Computed values

At the HSE06 hybrid DFT level, Zn2S (zinc sulfide) in Pa-3, no. 205 shows a total spin moment per formula unit of 0.00 μB. According to SCAN, CoRuCu intermetallic in P3m1, no. 156 (remark: other calculations of this phase find no net moment) has a total spin moment per formula unit of 2.07 μB. According to r²SCAN+D4, Bi4Te5S in Cm, no. 8 has a total spin moment per formula unit of 0.00 μB. At the r2SCAN meta-GGA level, AlB (aluminum boride) in C2, no. 5 shows a total spin moment per formula unit of 0.00 μB.